DFT results

GaAl₂SbAs₂ [I4̄m2, No. 119] was studied in DFT-PBE, where its unit cell volume (12 atoms) equals 311.2 Å³.
Within bond-order (force field), ZB GaAs is found to have a conventional cell volume of 181.7 Å³, a number of formula units Z of 4 and a volume per atom of 22.72 Å³.